Computed values

- IrV2C (P6_3/mmc, No. 194): r²SCAN zz component of the V electric-field-gradient tensor in its principal axis system -0.35 ×10²¹ V/m², electric field gradient asymmetry η at the vanadium nucleus 0.00, V quadrupolar coupling constant CQ (absolute value) 0.441 MHz, V NQR frequency ν_NQR (highest line) 0.094 MHz, zz component of the C electric-field-gradient tensor in its principal axis system 0.03 ×10²¹ V/m²
- GaNaRb2I4 (P2/m, No. 10): r²SCAN+rVV10 zz component of the Na electric-field-gradient tensor in its principal axis system 0.152 ×10²¹ V/m², electric field gradient asymmetry η at the sodium nucleus 0.04, Na quadrupolar coupling constant CQ (absolute value) 0.383 MHz, Na NQR frequency ν_NQR (highest line) 0.192 MHz, zz component of the Ga electric-field-gradient tensor in its principal axis system 0.46 ×10²¹ V/m², electric field gradient asymmetry η at the gallium nucleus 0.14
- Al3Ga2O8 (C2/m, No. 12): r²SCAN zz component of the Ga electric-field-gradient tensor in its principal axis system 1.96 ×10²¹ V/m², electric field gradient asymmetry η at the gallium nucleus 0.41, Ga quadrupolar coupling constant CQ (absolute value) 8.12 MHz, Ga NQR frequency ν_NQR (highest line) 4.17 MHz
- Ir3La4 (I-43d, No. 220): r²SCAN zz component of the La electric-field-gradient tensor in its principal axis system -3.73 ×10²¹ V/m², electric field gradient asymmetry η at the lanthanum nucleus 0.00, La quadrupolar coupling constant CQ (absolute value) 18.6 MHz, La NQR frequency ν_NQR (highest line) 3.98 MHz
- Ag2Pd (C2/m, No. 12): r²SCAN zz component of the Pd electric-field-gradient tensor in its principal axis system 0.73 ×10²¹ V/m², electric field gradient asymmetry η at the palladium nucleus 0.02, Pd quadrupolar coupling constant CQ (absolute value) 11.6 MHz, Pd NQR frequency ν_NQR (highest line) 3.47 MHz
- Na3LiTi2Si4O14·2H2O (C2/c, No. 15): r²SCAN zz component of the Li electric-field-gradient tensor in its principal axis system 0.07 ×10²¹ V/m², electric field gradient asymmetry η at the lithium nucleus 0.99, Li quadrupolar coupling constant CQ (absolute value) 0.068 MHz, Li NQR frequency ν_NQR (highest line) 0.039 MHz, zz component of the Ti electric-field-gradient tensor in its principal axis system 2.41 ×10²¹ V/m², electric field gradient asymmetry η at the titanium nucleus 0.95
- ThCs3F7 (Cm, No. 8): r²SCAN zz component of the Th electric-field-gradient tensor in its principal axis system 2.48 ×10²¹ V/m², electric field gradient asymmetry η at the thorium nucleus 0.09, Th quadrupolar coupling constant CQ (absolute value) 187 MHz, Th NQR frequency ν_NQR (highest line) 55.9 MHz
- Pd2GdO4 (I4_1/a, No. 88): r²SCAN zz component of the Gd electric-field-gradient tensor in its principal axis system 4.69 ×10²¹ V/m², electric field gradient asymmetry η at the gadolinium nucleus 0.00, Gd quadrupolar coupling constant CQ (absolute value) 144 MHz, Gd NQR frequency ν_NQR (highest line) 72.0 MHz, zz component of the O electric-field-gradient tensor in its principal axis system -9.71 ×10²¹ V/m², electric field gradient asymmetry η at the oxygen nucleus 0.56
- Pt2MgSi2 (C2/m, No. 12): r²SCAN zz component of the Mg electric-field-gradient tensor in its principal axis system -2.84 ×10²¹ V/m², electric field gradient asymmetry η at the magnesium nucleus 0.28, Mg quadrupolar coupling constant CQ (absolute value) 13.7 MHz, Mg NQR frequency ν_NQR (highest line) 4.04 MHz, zz component of the Si electric-field-gradient tensor in its principal axis system 2.48 ×10²¹ V/m²
- Hf5C4N (Immm, No. 71): r²SCAN zz component of the N electric-field-gradient tensor in its principal axis system 0.70 ×10²¹ V/m², electric field gradient asymmetry η at the nitrogen nucleus 0.86, N quadrupolar coupling constant CQ (absolute value) 0.345 MHz, N NQR frequency ν_NQR (highest line) 0.333 MHz
- MgB (Fmmm, No. 69): r²SCAN zz component of the Mg electric-field-gradient tensor in its principal axis system -0.39 ×10²¹ V/m², electric field gradient asymmetry η at the magnesium nucleus 0.32, Mg quadrupolar coupling constant CQ (absolute value) 1.90 MHz, Mg NQR frequency ν_NQR (highest line) 0.559 MHz, zz component of the B electric-field-gradient tensor in its principal axis system 1.68 ×10²¹ V/m², electric field gradient asymmetry η at the boron nucleus 0.03
- Zr8ON2 (C2/m, No. 12): r²SCAN zz component of the O electric-field-gradient tensor in its principal axis system -1.25 ×10²¹ V/m², electric field gradient asymmetry η at the oxygen nucleus 0.41, O quadrupolar coupling constant CQ (absolute value) 0.775 MHz, O NQR frequency ν_NQR (highest line) 0.225 MHz, zz component of the N electric-field-gradient tensor in its principal axis system 2.42 ×10²¹ V/m², electric field gradient asymmetry η at the nitrogen nucleus 0.39
- Ni4Y2GeSb3 (P-4m2, No. 115): r²SCAN zz component of the Y electric-field-gradient tensor in its principal axis system 1.09 ×10²¹ V/m², electric field gradient asymmetry η at the yttrium nucleus 0.61, zz component of the Ge electric-field-gradient tensor in its principal axis system -9.32 ×10²¹ V/m², electric field gradient asymmetry η at the germanium nucleus 0.00, Ge quadrupolar coupling constant CQ (absolute value) 44.2 MHz, Ge NQR frequency ν_NQR (highest line) 7.36 MHz
- TlRbAsS3 (C2/m, No. 12): r²SCAN+rVV10 zz component of the Rb electric-field-gradient tensor in its principal axis system 0.77 ×10²¹ V/m², electric field gradient asymmetry η at the rubidium nucleus 0.74, Rb quadrupolar coupling constant CQ (absolute value) 2.48 MHz, Rb NQR frequency ν_NQR (highest line) 1.35 MHz, zz component of the Tl electric-field-gradient tensor in its principal axis system 13.4 ×10²¹ V/m², electric field gradient asymmetry η at the thallium nucleus 0.82
- ZrPa2Ca3N6 (C2/m, No. 12): r²SCAN zz component of the Zr electric-field-gradient tensor in its principal axis system 3.93 ×10²¹ V/m², electric field gradient asymmetry η at the zirconium nucleus 0.01, Zr quadrupolar coupling constant CQ (absolute value) 16.7 MHz, Zr NQR frequency ν_NQR (highest line) 5.02 MHz
- CsNa2Be6B5O15 (C2, No. 5): r²SCAN zz component of the Cs electric-field-gradient tensor in its principal axis system -6.18 ×10²¹ V/m², electric field gradient asymmetry η at the cesium nucleus 0.64, Cs quadrupolar coupling constant CQ (absolute value) 0.512 MHz, Cs NQR frequency ν_NQR (highest line) 0.105 MHz, zz component of the Na electric-field-gradient tensor in its principal axis system -0.75 ×10²¹ V/m², electric field gradient asymmetry η at the sodium nucleus 0.76
- LiK2CsBr4 (Cmcm, No. 63): r²SCAN+rVV10 zz component of the Cs electric-field-gradient tensor in its principal axis system -2.18 ×10²¹ V/m², electric field gradient asymmetry η at the cesium nucleus 0.49, Cs quadrupolar coupling constant CQ (absolute value) 0.181 MHz, Cs NQR frequency ν_NQR (highest line) 0.038 MHz, zz component of the K electric-field-gradient tensor in its principal axis system 0.41 ×10²¹ V/m², electric field gradient asymmetry η at the potassium nucleus 0.48
- BiTaTi4 (P-1, No. 2): r²SCAN zz component of the Ta electric-field-gradient tensor in its principal axis system 20.3 ×10²¹ V/m², electric field gradient asymmetry η at the tantalum nucleus 0.49, Ta quadrupolar coupling constant CQ (absolute value) 1555 MHz, Ta NQR frequency ν_NQR (highest line) 325 MHz, zz component of the Bi electric-field-gradient tensor in its principal axis system 11.1 ×10²¹ V/m², electric field gradient asymmetry η at the bismuth nucleus 0.89
- ZnCo2V2 (P4/mbm, No. 127): r²SCAN zz component of the V electric-field-gradient tensor in its principal axis system 3.71 ×10²¹ V/m², electric field gradient asymmetry η at the vanadium nucleus 0.50, V quadrupolar coupling constant CQ (absolute value) 4.66 MHz, V NQR frequency ν_NQR (highest line) 0.973 MHz, zz component of the Co electric-field-gradient tensor in its principal axis system 2.77 ×10²¹ V/m², electric field gradient asymmetry η at the cobalt nucleus 0.28
- Ni2NbTe2Se (P2_1/m, No. 11): r²SCAN+rVV10 zz component of the Nb electric-field-gradient tensor in its principal axis system -3.58 ×10²¹ V/m², electric field gradient asymmetry η at the niobium nucleus 0.01, Nb quadrupolar coupling constant CQ (absolute value) 27.7 MHz, Nb NQR frequency ν_NQR (highest line) 4.61 MHz, zz component of the Se electric-field-gradient tensor in its principal axis system -11.1 ×10²¹ V/m², electric field gradient asymmetry η at the selenium nucleus 0.66
- WNa3O4Cl (P4/nmm, No. 129): r²SCAN zz component of the W electric-field-gradient tensor in its principal axis system -11.5 ×10²¹ V/m², electric field gradient asymmetry η at the tungsten nucleus 0.00, zz component of the O electric-field-gradient tensor in its principal axis system 1.40 ×10²¹ V/m², electric field gradient asymmetry η at the oxygen nucleus 0.91, O quadrupolar coupling constant CQ (absolute value) 0.865 MHz, O NQR frequency ν_NQR (highest line) 0.232 MHz
- Ag2FeGeSe4 (Pmn21): r²SCAN zz component of the Ag electric-field-gradient tensor in its principal axis system -4.44 ×10²¹ V/m², electric field gradient asymmetry η at the silver nucleus 0.58, zz component of the Fe electric-field-gradient tensor in its principal axis system -12.4 ×10²¹ V/m², electric field gradient asymmetry η at the iron nucleus 0.37, zz component of the Ge electric-field-gradient tensor in its principal axis system 0.92 ×10²¹ V/m², electric field gradient asymmetry η at the germanium nucleus 0.79
- RaNi3V2O10H2 (R-3m, No. 166): r²SCAN+U zz component of the Ra electric-field-gradient tensor in its principal axis system -40.2 ×10²¹ V/m², electric field gradient asymmetry η at the radium nucleus 0.00, zz component of the Ni electric-field-gradient tensor in its principal axis system -8.39 ×10²¹ V/m², electric field gradient asymmetry η at the nickel nucleus 0.10, Ni quadrupolar coupling constant CQ (absolute value) 32.9 MHz, Ni NQR frequency ν_NQR (highest line) 16.5 MHz
- Y2TiMoO8 (I-4): r²SCAN zz component of the Ti electric-field-gradient tensor in its principal axis system 3.84 ×10²¹ V/m², electric field gradient asymmetry η at the titanium nucleus 0.00, Ti quadrupolar coupling constant CQ (absolute value) 23.0 MHz, Ti NQR frequency ν_NQR (highest line) 4.92 MHz, zz component of the Mo electric-field-gradient tensor in its principal axis system 10.3 ×10²¹ V/m², electric field gradient asymmetry η at the molybdenum nucleus 0.00
- RuTl6F12 (P-1, No. 2): r²SCAN zz component of the Ru electric-field-gradient tensor in its principal axis system 17.6 ×10²¹ V/m², electric field gradient asymmetry η at the ruthenium nucleus 0.38, Ru quadrupolar coupling constant CQ (absolute value) 195 MHz, Ru NQR frequency ν_NQR (highest line) 57.1 MHz
- V2ScSr3O9 (P-3m1, No. 164): r²SCAN+U zz component of the Sc electric-field-gradient tensor in its principal axis system -0.58 ×10²¹ V/m², electric field gradient asymmetry η at the scandium nucleus 0.15, Sc quadrupolar coupling constant CQ (absolute value) 3.09 MHz, Sc NQR frequency ν_NQR (highest line) 0.661 MHz, zz component of the V electric-field-gradient tensor in its principal axis system -1.69 ×10²¹ V/m², electric field gradient asymmetry η at the vanadium nucleus 0.22
- La2YGe2 (P4/mbm): r²SCAN zz component of the La electric-field-gradient tensor in its principal axis system -15.5 ×10²¹ V/m², electric field gradient asymmetry η at the lanthanum nucleus 0.87, La quadrupolar coupling constant CQ (absolute value) 77.4 MHz, La NQR frequency ν_NQR (highest line) 15.2 MHz, zz component of the Y electric-field-gradient tensor in its principal axis system 10.9 ×10²¹ V/m², electric field gradient asymmetry η at the yttrium nucleus 0.00
- Zn2CeCsBr8 (R-3, No. 148): r²SCAN+U zz component of the Cs electric-field-gradient tensor in its principal axis system 3.36 ×10²¹ V/m², electric field gradient asymmetry η at the cesium nucleus 0.00, Cs quadrupolar coupling constant CQ (absolute value) 0.278 MHz, Cs NQR frequency ν_NQR (highest line) 0.060 MHz, zz component of the Zn electric-field-gradient tensor in its principal axis system -4.28 ×10²¹ V/m², electric field gradient asymmetry η at the zinc nucleus 0.00
- C5H4CuO4 (P41212): r²SCAN+rVV10 zz component of the Cu electric-field-gradient tensor in its principal axis system -7.51 ×10²¹ V/m², electric field gradient asymmetry η at the copper nucleus 0.11, Cu quadrupolar coupling constant CQ (absolute value) 40.0 MHz, Cu NQR frequency ν_NQR (highest line) 20.0 MHz
- YLa3Ca3S8 (R-3m, No. 166): r²SCAN+rVV10 zz component of the Ca electric-field-gradient tensor in its principal axis system -0.47 ×10²¹ V/m², electric field gradient asymmetry η at the calcium nucleus 0.01, Ca quadrupolar coupling constant CQ (absolute value) 0.467 MHz, Ca NQR frequency ν_NQR (highest line) 0.100 MHz, zz component of the La electric-field-gradient tensor in its principal axis system -3.11 ×10²¹ V/m², electric field gradient asymmetry η at the lanthanum nucleus 0.25
- antiferrodistortive TiEuO3: r²SCAN zz component of the Eu electric-field-gradient tensor in its principal axis system -10.4 ×10²¹ V/m², electric field gradient asymmetry η at the europium nucleus 0.00, Eu quadrupolar coupling constant CQ (absolute value) 226 MHz, Eu NQR frequency ν_NQR (highest line) 67.9 MHz, zz component of the Ti electric-field-gradient tensor in its principal axis system 0.15 ×10²¹ V/m², electric field gradient asymmetry η at the titanium nucleus 0.00
- SnCdAg2Se4 (Pm, No. 6): r²SCAN+rVV10 zz component of the Cd electric-field-gradient tensor in its principal axis system 9.14 ×10²¹ V/m², electric field gradient asymmetry η at the cadmium nucleus 0.78, zz component of the Sn electric-field-gradient tensor in its principal axis system -9.78 ×10²¹ V/m², electric field gradient asymmetry η at the tin nucleus 0.49